the Boltzmann equation for a metal (on r2SCAN's electron-phonon coupling, with PBEsol's spin-orbit correction) run on Hf2ZrB2C2 (space group R-3m), spin-orbit: if heavy finished: phonon contribution to the electrical resistivity at room temperature = 13.87 micro-ohm cm, r2SCAN electron-phonon resistivity at room temperature in the lowest-resistivity direction, including any SOC correction = 12.70 micro-ohm cm, ρ_max/ρ_min over directions (r2SCAN, SOC-corrected where applicable) = 1.14, r2SCAN electron mean free path at room temperature, including any spin-orbit correction = 18.6 nm, electron Drude lifetime τD at room temperature from r2SCAN, with spin–orbit correction if any = 21.7 fs, r2SCAN square-wire resistivity ρ (w = 8 nm, T = 300 K, any SOC correction included) = 40.8 micro-ohm cm